Calculated properties

| formula | symmetry | theory | result |
|---|---|---|---|
| TiPd₆Al | P4/mmm | r2SCAN | convex hull distance ΔE_hull 0.0 meV atom⁻¹; cohesion energy 4.77 eV per atom; density of states at the Fermi level 0.40 per eV per atom; band-structure Sommerfeld coefficient γ_band 7.60 mJ/(mol K²); mass density 10.12 g/cm^3 |
| PtCu5Al2 | Pbam | r2SCAN | convex hull distance ΔE_hull 49 meV atom⁻¹; cohesion energy 4.38 eV per atom; density of states at the Fermi level 0.32 per eV per atom; band-structure Sommerfeld coefficient γ_band 6.08 mJ/(mol K²); mass density 9.35 g/cm^3; spin-orbit-corrected formation energy per atom -0.334 eV per atom |
| Ca₂Zn₄GaSi₃ | P4̄m2 | r2SCAN | convex hull distance ΔE_hull 17 meV atom⁻¹; cohesion energy 3.04 eV per atom; density of states at the Fermi level 0.18 per eV per atom; band-structure Sommerfeld coefficient γ_band 4.2 mJ/(mol K²); mass density 4.57 g/cm^3 |
| Ni₃Cu₂ | R3̄m | r2SCAN | convex hull distance ΔE_hull 20 meV atom⁻¹; cohesion energy 4.33 eV per atom; density of states at the Fermi level 0.67 per eV per atom; band-structure Sommerfeld coefficient γ_band 7.85 mJ/(mol K²); mass density 9.28 g/cm^3 |
| LiAg₅Br₈ | I4̄ | r2SCAN+rVV10 | convex hull distance ΔE_hull 22 meV atom⁻¹; cohesion energy 2.65 eV per atom; density of states at the Fermi level 0.60 per eV per atom; band-structure Sommerfeld coefficient γ_band 19.9 mJ/(mol K²); mass density 5.63 g/cm^3 |
| Ba₃Sr₄In₄ | Immm | r2SCAN | convex hull distance ΔE_hull 48 meV atom⁻¹; cohesion energy 2.49 eV per atom; density of states at the Fermi level 0.79 per eV per atom; band-structure Sommerfeld coefficient γ_band 20.6 mJ/(mol K²); mass density 4.34 g/cm^3 |
| LaScMnGe2 | I-4m2 | r2SCAN | convex hull distance ΔE_hull 33 meV atom⁻¹; cohesion energy 4.57 eV per atom; density of states at the Fermi level 0.12 per eV per atom; band-structure Sommerfeld coefficient γ_band 1.40 mJ/(mol K²); mass density 5.85 g/cm^3 |
| LaSc₂Pt₂ | I4/mmm | r2SCAN | convex hull distance ΔE_hull 41 meV atom⁻¹; cohesion energy 5.77 eV per atom; density of states at the Fermi level 1.26 per eV per atom; band-structure Sommerfeld coefficient γ_band 14.80 mJ/(mol K²); mass density 8.99 g/cm^3; spin-orbit-corrected formation energy per atom -1.092 eV per atom |
| Y₄C₂F | Imma | r2SCAN | convex hull distance ΔE_hull 39 meV atom⁻¹; cohesion energy 5.85 eV per atom; density of states at the Fermi level 0.40 per eV per atom; band-structure Sommerfeld coefficient γ_band 6.58 mJ/(mol K²); mass density 4.98 g/cm^3 |
| Ba₂BiSe₄ | Pbam | r2SCAN+rVV10 | convex hull distance ΔE_hull 116 meV atom⁻¹; cohesion energy 3.99 eV per atom; density of states at the Fermi level 0.66 per eV per atom; band-structure Sommerfeld coefficient γ_band 10.78 mJ/(mol K²); mass density 5.80 g/cm^3; spin-orbit-corrected formation energy per atom -1.409 eV per atom |
| Rh₂SiSb | P2₁/m | r2SCAN | convex hull distance ΔE_hull 73 meV atom⁻¹; cohesion energy 5.18 eV per atom; density of states at the Fermi level 0.17 per eV per atom; band-structure Sommerfeld coefficient γ_band 1.64 mJ/(mol K²); mass density 9.01 g/cm^3; spin-orbit-corrected formation energy per atom -0.647 eV per atom |
| NdCoGe | P4/nmm | r2SCAN | convex hull distance ΔE_hull 26 meV atom⁻¹; density of states at the Fermi level 0.37 per eV per atom; band-structure Sommerfeld coefficient γ_band 2.64 mJ/(mol K²); mass density 7.58 g/cm^3; net moment of the non-4f electrons 0.00 μB per formula unit |